DFT results

Within r2SCAN+rVV10 with HSE06 band edges, cubic Si (110) with a trigonal Ag₂BaS₂ (0001) overlayer, lattice match 2 is found to have a valence band discontinuity ΔE_v (positive if higher in Ag₂BaS₂) of -0.593 eV and a conduction band discontinuity ΔE_c (positive if higher in Ag₂BaS₂) of 0.278 eV.
Cs2ZnI2Br2 (Ama2) was studied in r2SCAN+rVV10, where its E_above_hull equals 17 meV/atom, its cohesive energy E_c equals 2.81 eV atom⁻¹, its mass per unit volume equals 4.17 g/cm^3 and its formation energy with SOC equals -1.497 eV atom⁻¹.
K₂PtSe₂ (Immm, No. 71) (under +1.5% shear between [100] and [010]) was studied in r²SCAN, where its lowest q = 0 optical phonon frequency ν_opt (minus sign if imaginary) equals 65.42 cm^-1, its relative permittivity ε_r (electronic contribution, averaged over directions) equals 5.506 and its isotropically averaged refractive index n(λ → ∞) equals 2.346.
Within r²SCAN, Gd₂AlGe₂ (C2/c, No. 15) is found to have a bulk modulus of 82 GPa.
Within r²SCAN, Y₂InB₂ (Cmmm, No. 65) is found to have a density of states at the Fermi level of 0.52 per eV per atom.
YGaN2 (P3m1) was studied in PET-OMat-S (machine-learned potential), where its cell volume per atom equals 15.2 Å^3/atom.
SrFeO4 (I41/a) (temperature: 300) was studied in Boltzmann equation in the hybrid HSE06 (remark: without scattering by spins), where its average lattice thermal conductivity at 300 K from the Boltzmann transport equation (HSE06) equals 1.72 W/m-K, its smallest eigenvalue of κ_lat (HSE06, phonon BTE, T = 300 K) equals 1.18 W/m-K and its lattice thermal conductivity anisotropy ratio κ_max/κ_min at 300 K (BTE, HSE06) equals 1.69.
Na4Sn4(C2O4)3F6 (P-1) was studied in HSE, where its calculated direct gap E_g^dir equals 3.35 eV, its calculated E_g^SOC equals 3.34 eV and its calculated smallest direct gap including spin–orbit coupling (SOC) equals 3.34 eV.